First-principles data

Rh₄ScLa₂As₃ (P4̄m2, #115); DFT (r2SCAN); L* value 73; a* coordinate in CIELAB color space 3; CIE b* -6; CIELAB chroma 6
C₈H₁₀CuN₆S₂ (P1̄, #2); r2SCAN+rVV10 shifted to the HSE06 gap; refractive index at 589 nm in a direction 29° from the a axis 1.67; refractive index at 589 nm at 49° to the c axis 1.87; index of refraction at 24° to the b-axis for a wavelength of 589 nm 1.99
MnLiCsS₂ (I4̄m2, #119); r2SCAN with spin–orbit coupling; magnetocrystalline anisotropy energy per unit volume 0.074 MJ/m³; MCA energy 0.055 meV per magnetic atom
Bi2SSe2 (R3m), sheet, 3 layers; HSE06+D3; effective mass of electrons 0.13 mₑ
Al₁₁PdLa (C2/m, #12); DFT (r2SCAN); interband ε_2 at 3 eV 14; interband ε_2 at 5 eV 4.7
SnZnMg₂Se₄ (Pmm2, #25); DFT (PBEsol); wavenumber of the lowest-lying optical phonon at the Brillouin zone centre (negative if imaginary) -31.65 cm^-1
SnBiO₂Br (Fmm2, #42); DFT (PBEsol); direction-averaged hole mass m_h (harmonic mean) 1.530 mₑ
I-42m Cu2CdGeSe4(001) on Pm-3m BaSnO3(100); r2SCAN+rVV10; work of separation W_sep 0.803 J m⁻²; smallest cross-interface atomic separation 1.95 Å; dipole-induced potential shift at the interface -0.353 eV
Mo₂NiO₇ (Pa3̄, #205); r2SCAN+U+rVV10; ρ 3.63 g/cc; energy above the lowest-energy combination of other phases 82 meV/atom
CsCu2ICl2 (P21/m), electrons; HSE06 with spin–orbit coupling; highest power factor normalised by the relaxation time at 300 K 2.5 ×10¹⁰ W/(m K² s); highest power factor normalised by the relaxation time at 600 K 6.7 ×10¹⁰ W/(m K² s); highest power factor normalised by the relaxation time at 900 K 11 ×10¹⁰ W/(m K² s)
ScYSr₃O₆ (R3̄c, #167); r2SCAN+U, at the ground state's structure; estimated depth of the Ce³⁺ 5d level below the conduction band edge 0.72 eV
RhCdAgCl₆ (P3̄1c, #163); r2SCAN with spin–orbit coupling; valence-band spin splitting 0.00 meV; k-linear spin-splitting coefficient of the valence band 0.00 eV Å; SOC-induced conduction-band spin splitting 0.00 meV; spin-splitting parameter α of the conduction band 0.00 eV Å
MoGe₂O₆ (C2/c, #15), (001)-oriented surface, film 5.3 angstroms in thickness; DFT (r2SCAN); surface formation energy 0.47 J m⁻²
2H-NbLiS₂ (P6₃/mmc, #194); r2SCAN with spin–orbit coupling (remark: The undoped crystal's own electrons and holes change the coefficient by 10 μV/K or more up to 10¹⁸ per cm³ at 900 K, and the second set's often at heavier doping and lower temperature too. Those values hang on the gap, and on giving electrons and holes the same relaxation time. r2SCAN usually makes a gap too narrow. HSE06 gives these bands a gap of 1.14 eV); S (undoped, τ ∝ 1/DOS, 600 K) 585 μV K⁻¹; S (undoped, τ ∝ 1/DOS, 900 K) 410 μV K⁻¹
Cmcm BaZnOS(010) covered by Im3̄m Nb(110); r2SCAN+rVV10 with HSE06 band edges (remark: this method failed a lab check: a barrier's change between two metals on one substrate); electron barrier height 0.500 eV; hole barrier height 2.88 eV
PuIn₃Y₂Te₆ (C2/m, #12); r2SCAN+rVV10 shifted to the HSE06 gap; computed blueshift of the absorption onset from the bandgap 0.16 eV; optical absorption edge at 10 μm⁻¹ (direct transitions only) 0.79 eV; 589 nm absorption coefficient due to k-conserving transitions 9.1 per μm; ideal solar cell efficiency for a 0.5 μm thick absorber with direct absorption only 16.1 %